[DFT (r2SCAN)] La2NiAl6Si4 (R-3m): average volume of lanthanum atoms by Bader partitioning = 23.1 Å³, average volume of nickel atoms by Bader partitioning = 29.9 Å³, average volume of aluminum atoms by Bader partitioning = 8.8 Å³, average volume of silicon atoms by Bader partitioning = 33.3 Å³
[RPA on RPBE's orbitals, for r2SCAN+rVV10's lowest face] tetragonal ZrOSe (P4/nmm): surface formation energy calculated within the random-phase approximation (RPA) = 0.39 J/m²
[DFT (r2SCAN)] rhombohedral LaPdAuIn (R3m): interband part of Im ε(ω) at a photon energy of 0.5 eV = 46, interband part of Im ε(ω) at a photon energy of 0.75 eV = 46, interband part of Im ε(ω) at a photon energy of 1 eV = 33, interband part of Im ε(ω) at a photon energy of 1.25 eV = 21, interband part of Im ε(ω) at a photon energy of 1.5 eV = 16, interband part of Im ε(ω) at a photon energy of 2 eV = 7.8
[r2SCAN shifted to the HSE06 gap] monoclinic Sr₂BiSbO₆ (C2/m): direct absorption onset at α = 1 μm⁻¹ = 4.00 eV, theoretical onset energy in excess of the band gap E_g = 0.85 eV, direct absorption onset at α = 10 μm⁻¹ = 4.06 eV, 589 nm absorption coefficient due to k-conserving transitions = 0.00 per μm, η_max of an ideal 0.5 μm thick solar cell (direct transitions only) = 0.0 %